DFT results

Crystal  Symmetry  Functional  Unit cell volume [Å³]  Number of atoms in the cell
hexagonal VNbCSn  P-6m2, no. 187  DFT (r2SCAN)  117.1  8